DFT results

| Crystal | Space group | Functional | Result |
|---|---|---|---|
| Gd2AlGe2 | C2/c | r2SCAN | ρλ product along the least favorable axis 55.4 ×10⁻¹⁶ Ω m²; current spin polarization -23 % |
| La3Co | P63/mcm | r2SCAN | ρλ product along the least favorable axis 28.0 ×10⁻¹⁶ Ω m² |